When monoclinic TaSnSe₄ (P2/m, no. 10) is calculated with PBE+D3(BJ), the unit-cell volume is 145.2 Å³, the number of formula units Z is 1 and the volume per atom is 24.21 Å³. When monoclinic potassium thiocyanate (Cm, no. 8) is calculated with DFT (r2SCAN), the unit-cell volume is 203.0 Å³, the number of atoms in the cell is 8 and the volume per atom is 25.38 Å³. When trigonal Tl₂Fe₂Mo₂O₁₃ (P312, no. 149) is calculated with DFT (r2SCAN), the unit-cell volume is 283.1 Å³ and the number of formula units Z is 1. We ran DFT-PBE on hexagonal gallium nitride and found that its unit-cell volume is 47.03 Å³ and its number of formula units Z is 2. We ran rev-vdW-DF2 on trigonal ordered Ba₀.₅Sr₀.₅ZnIn (P3̄m1, no. 164) and found that its unit-cell volume (6 atoms) is 172.4 Å³. When PtRh (R-3m) is calculated with DFT (LDA), the unit-cell volume (hexagonal axes) is 84.04 Å³ and the number of formula units Z is 3. When monoclinic MoRuCoPtSi₈ (P2/m, no. 10) is calculated with DFT (LDA), the unit-cell volume (Z = 1) is 172.8 Å³. We ran DFT-PBE on KAg2NbS4 (I-42m) and found that its unit-cell volume (16 atoms) is 415.8 Å³. We ran hybrid DFT (HSE06) on monoclinic AgHg₂GaS₂Se₂ (Cm, no. 8) and found that its unit-cell volume is 410.7 Å³ and its number of atoms in the cell is 16. We ran MS1 on tetragonal LaPdSi (I4₁md, no. 109) and found that its unit-cell volume (Z = 4) is 266.3 Å³. We ran PET-OMAD-S+D3(BJ) (machine-learned potential) on cubic magnesium telluride (Fm3̄m, no. 225) and found that its unit-cell volume is 195.8 Å³ and its number of atoms in the cell is 8. We ran rSCAN on tetragonal BeAg₂Br₄ (I4̄2m, no. 121) and found that its unit-cell volume (14 atoms) is 411.6 Å³. We ran r²SCAN+U on monoclinic MnFe₆(PO₄)₈ (Pm, no. 6) and found that its unit-cell volume (47 atoms) is 540.0 Å³. When trigonal Rb₄BaSrAg₂ (P3m1, no. 156) is calculated with DFT (r2SCAN), the unit-cell volume is 512.2 Å³ and the number of formula units Z is 1. When orthorhombic Rh₆Ga₅Al (Immm, no. 71) is calculated with DFT (r2SCAN), the unit-cell volume (Z = 2) is 323.3 Å³. When trigonal Zr₂SSe₃ (P3m1, no. 156) is calculated with DFT (LDA), the unit-cell volume is 138.5 Å³ and the number of formula units Z is 1. When rhombohedral ordered Mg₀.₄Zn₀.₆Se₀.₄Te₀.₆ (R3m, no. 160) is calculated with DFT (r2SCAN), the unit-cell volume (hexagonal axes) is 834.5 Å³ and the number of atoms in the cell is 30. When trigonal LiPtO₆Cl (P312, no. 149) is calculated with DFT-PBE, the unit-cell volume (9 atoms) is 99.05 Å³. When rhombohedral LaSc₃GaN₅ (R3m, no. 160) is calculated with DFT (r2SCAN), the unit-cell volume (hexagonal axes) is 366.1 Å³ and the number of atoms in the cell is 30. When tetragonal ordered Mg₀.₂₅Cd₀.₇₅At₂ (I4̄2m, no. 121) is calculated with DFT (LDA), the unit-cell volume is 993.9 Å³ and the number of atoms in the cell is 24. When hexagonal Pt₆GeGa₂ (P6̄, no. 174) is calculated with PET-MAD-S 1.6 (machine-learned potential), the unit-cell volume is 138.6 Å³ and the number of formula units Z is 1. We ran PBE+D3 on rhombohedral silver orthoperiodate (R3̄c, no. 167) and found that its unit-cell volume (hexagonal axes, Z = 6) is 987.8 Å³ and its volume per atom is 13.72 Å³. When orthorhombic Hf₂Zr₄FeSn₂ (Amm2, no. 38) is calculated with DFT-PBEsol, the unit-cell volume (18 atoms) is 369.1 Å³ and the volume per atom is 20.50 Å³. When orthorhombic NaMgSiF₇ (Imma, no. 74) is calculated with DFT (r2SCAN), the unit-cell volume (Z = 4) is 506.8 Å³ and the volume per atom is 12.67 Å³. We ran DFT-PBEsol on tetragonal CaCoCu₂O₄ (P4/mmm, no. 123) and found that its unit-cell volume (8 atoms) is 92.79 Å³ and its volume per atom is 11.60 Å³. When V3Re (P4/mmm) is calculated with DFT (r2SCAN), the unit-cell volume is 54.04 Å³ and the number of formula units Z is 1. We ran hybrid DFT (HSE06) on orthorhombic TaMo₂N (Cmmm, no. 65) and found that its unit-cell volume (8 atoms) is 109.3 Å³. We ran DFT (r2SCAN) on monoclinic BaAgBr₃ (C2/m, no. 12) and found that its unit-cell volume (Z = 4) is 682.7 Å³ and its volume per atom is 34.13 Å³. When monoclinic Ba₂LaNbO₆ (C2/m, no. 12) is calculated with PET-OMAD-S (machine-learned potential), the unit-cell volume is 321.6 Å³ and the number of formula units Z is 2. We ran MACE-MPA-0 (machine-learned potential) on rhombohedral Mg₂Zn₂TeSe₃ (R3m, no. 160) and found that its unit-cell volume (hexagonal axes) is 651.6 Å³ and its number of formula units Z is 3. When rhombohedral Bi₃AsSe₆ (R3m, no. 160) is calculated with MACE-MPA-0+D3(BJ) (machine-learned potential), the unit-cell volume (hexagonal axes) is 801.2 Å³ and the number of formula units Z is 3. We ran SevenNet-0 (machine-learned potential) on Mn3Se4 (Fd-3m) (remark: not the ground state) and found that its unit-cell volume is 1239 Å³ and its number of formula units Z is 8.